First-principles data

* Heusler Ru$_2$MnGa: DFT-r2SCAN spin moment of manganese 3.02 μ_B
* La$_4$Cu$_6$MnS$_{10}$ (No. 2): DFT-HSE06 spin moment of manganese 4.44 μ_B